Computed values

Task: estimate the r2SCAN meta-GGA result for TaPd₂ in #71.
Answer: magnetic moment 0.00 μB/formula unit

Task: estimate the r2SCAN meta-GGA result for VFe₅ in #123.
Answer: magnetic moment 10.73 μB/formula unit

Q: What does r2SCAN+rVV10 give for KPH2S4 in P21?
A: The magnetic moment is 0.00 μB/formula unit.

Q: What does r2SCAN meta-GGA give for Li₂NiCrO₄ in #74 (remark: the magnetic order is undecided)?
A: The magnetic moment is 4.0 μB/formula unit.

Q: What does r2SCAN+rVV10 give for orthorhombic bixbyite Mn₂O₃ (remark: in its own antiferromagnetic order)?
A: The magnetic moment is 0.00 μB/formula unit.

Task: estimate the revPBE result for FeCoB2 in Amm2 (remark: other calculations of this phase find no net moment).
Answer: magnetic moment 0.85 μB/formula unit

Q: What does r2SCAN meta-GGA give for CsYHgSe₃ in #63?
A: The magnetic moment is 0.00 μB/formula unit.

Task: estimate the r2SCAN meta-GGA result for Ni₅Be₃ in #123.
Answer: magnetic moment 0.5 μB/formula unit

Task: estimate the r2SCAN meta-GGA result for CsTa₂WTeSe₃S₂ in #38.
Answer: magnetic moment 0.00 μB/formula unit

Q: What does GGA-PBEsol give for MgCr₂Se₄ in #227?
A: The magnetic moment is 6.00 μB/formula unit.

Task: estimate the r2SCAN+D3(BJ) result for CdI2-type VBr₂ (remark: not the ground state).
Answer: magnetic moment 3.0 μB/formula unit

Task: estimate the PBEsol+U result for TlUF₆ in #148 (remark: another spin order may be lower).
Answer: magnetic moment 1.00 μB/formula unit

Q: What does r2SCAN meta-GGA give for LuFe4Ge2 in P42/mnm?
A: The magnetic moment is 9.83 μB/formula unit.

Q: What does r2SCAN meta-GGA give for Ta₁₁NbN₁₂ in #155?
A: The magnetic moment is 0.00 μB/formula unit.

Q: What does r2SCAN+U give for LiFeAsO₄ in #7 (remark: the magnetic order is undecided)?
A: The magnetic moment is 0.00 μB/formula unit.

Task: estimate the HSE06+D3(BJ) result for TiRe3S6Te2 in P3m1 (remark: another spin order may be lower).
Answer: magnetic moment 1.63 μB/formula unit

Q: What does PBE+U give for GdAu₄Si₂ in #131 (remark: another spin order may be lower)?
A: The magnetic moment is 7.10 μB/formula unit.

Q: What does HSE06+D3 give for Bi₄Te₃Se₃ in #160?
A: The magnetic moment is 0.00 μB/formula unit.

Q: What does r2SCAN meta-GGA give for Mn₃Ag₃SbAs₂ in #189?
A: The magnetic moment is 0.00 μB/formula unit.

Task: estimate the r2SCAN+SOC result for MoAu4 in C2/m.
Answer: magnetic moment 0.01 μB/formula unit

Task: estimate the DFT-LDA result for SrMn2F6 in P-31m.
Answer: magnetic moment 10.00 μB/formula unit

Q: What does GGA-PBE give for WReS4 in P-6m2 (remark: another spin order may be lower)?
A: The magnetic moment is 0.58 μB/formula unit.

Task: estimate the GGA-PBE result for IrCo₂Al in #123 (remark: another spin order may be lower).
Answer: magnetic moment 2.66 μB/formula unit

Q: What does HSE06 hybrid DFT give for Ca₂HfGeO₆ in #14?
A: The magnetic moment is 0.00 μB/formula unit.

Q: What does GGA-PBE give for BeF2 in Imm2?
A: The magnetic moment is 0.00 μB/formula unit.

Q: What does r2SCAN+rVV10 give for SrHg₂In₂ in #139?
A: The magnetic moment is 0.00 μB/formula unit.

Q: What does optPBE-vdW give for CuNi₂GeO₆ in #146?
A: The magnetic moment is 3.00 μB/formula unit.

Task: estimate the r2SCAN meta-GGA result for LiFePt₂ in #123.
Answer: magnetic moment 4.07 μB/formula unit

Q: What does r2SCAN meta-GGA give for PdAlCrO₆ in #102?
A: The magnetic moment is 0.00 μB/formula unit.

Q: What does GGA-PBEsol give for Ag₃W₃O₁₀ in #10?
A: The magnetic moment is 0.00 μB/formula unit.

Task: estimate the PBEsol+U+SOC result for NiAl₂S₄ in #12.
Answer: magnetic moment 0.00 μB/formula unit

Task: estimate the PBEsol+SOC result for CoAu in P4/nmm (remark: another spin order may be lower).
Answer: magnetic moment 1.65 μB/formula unit